Calculations on hexagonal MoW2N6 [#189] with r2SCAN meta-GGA yield a density of 10.64 g/cm3, a signed distance to the hull of all other phases (positive above) of 84 meV per atom and an energy of cohesion of 5.97 eV atom⁻¹.
Calculations on tetragonal GaRuCa2N [#123] with r2SCAN meta-GGA yield a density of 4.718 g/cm3, an average nearest-neighbour interatomic distance of 2.375 Å, a lattice constant a of 4.955 Å, a cell parameter along the c axis of 3.798 Å and a mean distance between the ruthenium site and the 2 closest atoms of 1.899 Å.
Calculations on FeSc3O6 [Ibca] with r²SCAN+U yield a density of 4.12 g/cm3 and a signed distance to the hull of all other phases (positive above) of 31 meV per atom.
With HSE06 hybrid DFT, we obtain for monoclinic LiSe2 [#14] a density of 3.743 g/cm3, an average nearest-neighbour interatomic distance of 2.371 Å, a lattice constant a of 6.304 Å, a lattice parameter b of 6.536 Å, a cell parameter along the c axis of 9.298 Å and a conventional unit cell angle β of 130.2 °.